MoRh5Pt2 (space group Pbam) by r²SCAN => distance to the convex hull 43 meV atom⁻¹, cohesive energy per atom 5.69 eV/atom, electronic density of states at the Fermi level N(EF) 1.03 per eV per atom, γ_band 19.44 mJ/(mol K²), ρ 14.55 g/cm3, energy of formation including the spin-orbit interaction -0.167 eV/atom
Pt2RhS6 (space group C2/m) by r²SCAN+rVV10 => distance to the convex hull 82 meV atom⁻¹, cohesive energy per atom 4.47 eV/atom, electronic density of states at the Fermi level N(EF) 0.36 per eV per atom, γ_band 7.56 mJ/(mol K²), ρ 6.68 g/cm3, energy of formation including the spin-orbit interaction -0.414 eV/atom
HfSbTe4 (space group C2/m) by r²SCAN+rVV10 => distance to the convex hull 54 meV atom⁻¹, cohesive energy per atom 3.74 eV/atom, electronic density of states at the Fermi level N(EF) 0.47 per eV per atom, γ_band 6.66 mJ/(mol K²), ρ 7.03 g/cm3, energy of formation including the spin-orbit interaction -0.495 eV/atom
MoPd3 (space group R-3m) by r²SCAN => distance to the convex hull 54 meV atom⁻¹, cohesive energy per atom 4.51 eV/atom, electronic density of states at the Fermi level N(EF) 1.17 per eV per atom, γ_band 11.08 mJ/(mol K²), ρ 11.51 g/cm3